Computed values

r2SCAN+rVV10 predicts that La<sub>2</sub>SiTe in R-3m has a solar absorptance α<sub>s</sub> (opaque) of 63 %, a fraction of daylight transmitted by a 10-nm-thick film of 45 %, a hyperbolic window width of 0.00 eV and an absorptive part ε<sub>2</sub> of the interband dielectric function averaged from 800 to 2500 nm of 13.
r²SCAN predicts that La<sub>2</sub>Zn<sub>6</sub>Ge<sub>3</sub> in P-62m has a solar absorptance α<sub>s</sub> (opaque) of 42 %, a fraction of daylight transmitted by a 10-nm-thick film of 11 %, a hyperbolic window width of 0.00 eV and an absorptive part ε<sub>2</sub> of the interband dielectric function averaged from 800 to 2500 nm of 24.
r2SCAN+rVV10 gives ordered WTe<sub>0.5</sub>Se<sub>1.5</sub> in Pm a solar absorptance α<sub>s</sub> (opaque) of 63 %, a fraction of daylight transmitted by a 10-nm-thick film of 51 %, a hyperbolic window width of 0.00 eV and an absorptive part ε<sub>2</sub> of the interband dielectric function averaged from 800 to 2500 nm of 12.
r²SCAN predicts that MgCrON in P4/mmm has a solar absorptance α<sub>s</sub> (opaque) of 75 %, a fraction of daylight transmitted by a 10-nm-thick film of 60 %, a hyperbolic window width of 0.05 eV and an absorptive part ε<sub>2</sub> of the interband dielectric function averaged from 800 to 2500 nm of 2.2.
r²SCAN predicts that ScAgSi in Pnma has a solar absorptance α<sub>s</sub> (opaque) of 47 %, a fraction of daylight transmitted by a 10-nm-thick film of 21 %, a hyperbolic window width of 0.00 eV and an absorptive part ε<sub>2</sub> of the interband dielectric function averaged from 800 to 2500 nm of 23.
r²SCAN predicts that W3Al8 in C2/m has a solar absorptance α<sub>s</sub> (opaque) of 51 %, a fraction of daylight transmitted by a 10-nm-thick film of 18 %, a hyperbolic window width of 0.00 eV and an absorptive part ε<sub>2</sub> of the interband dielectric function averaged from 800 to 2500 nm of 11.
r2SCAN+rVV10 predicts that EuPo in Fm-3m has a solar absorptance α<sub>s</sub> (opaque) of 75 %, a fraction of daylight transmitted by a 10-nm-thick film of 72 % and an absorptive part ε<sub>2</sub> of the interband dielectric function averaged from 800 to 2500 nm of 4.2.
r²SCAN gives HfTcRhSn in F-43m a solar absorptance α<sub>s</sub> (opaque) of 49 %, a fraction of daylight transmitted by a 10-nm-thick film of 19 % and an absorptive part ε<sub>2</sub> of the interband dielectric function averaged from 800 to 2500 nm of 13.
r2SCAN+rVV10 gives CsTl<sub>2</sub>Bi in Pmmn a solar absorptance α<sub>s</sub> (opaque) of 51 %, a fraction of daylight transmitted by a 10-nm-thick film of 28 %, a hyperbolic window width of 0.00 eV and an absorptive part ε<sub>2</sub> of the interband dielectric function averaged from 800 to 2500 nm of 16.
r2SCAN+rVV10 predicts that Ba<sub>3</sub>Ga<sub>2</sub>As<sub>4</sub> in C2/m has a solar absorptance α<sub>s</sub> (opaque) of 64 %, a fraction of daylight transmitted by a 10-nm-thick film of 38 %, a hyperbolic window width of 0.00 eV and an absorptive part ε<sub>2</sub> of the interband dielectric function averaged from 800 to 2500 nm of 2.0.
r²SCAN gives TlSr(CO3)2 in C2/c a solar absorptance α<sub>s</sub> (opaque) of 82 %, a fraction of daylight transmitted by a 10-nm-thick film of 92 %, a hyperbolic window width of 0.42 eV and an absorptive part ε<sub>2</sub> of the interband dielectric function averaged from 800 to 2500 nm of 2.4.
r²SCAN predicts that NaVSe<sub>2</sub> in R-3m has a solar absorptance α<sub>s</sub> (opaque) of 74 %, a fraction of daylight transmitted by a 10-nm-thick film of 59 % and an absorptive part ε<sub>2</sub> of the interband dielectric function averaged from 800 to 2500 nm of 3.5.
r²SCAN predicts that EuS in Pm-3m has a solar absorptance α<sub>s</sub> (opaque) of 78 %, a fraction of daylight transmitted by a 10-nm-thick film of 83 % and an absorptive part ε<sub>2</sub> of the interband dielectric function averaged from 800 to 2500 nm of 7.1.
r2SCAN+rVV10 predicts that CsUSeS in R3m has a solar absorptance α<sub>s</sub> (opaque) of 81 %, a fraction of daylight transmitted by a 10-nm-thick film of 89 %, a hyperbolic window width of 0.00 eV and an absorptive part ε<sub>2</sub> of the interband dielectric function averaged from 800 to 2500 nm of 4.2.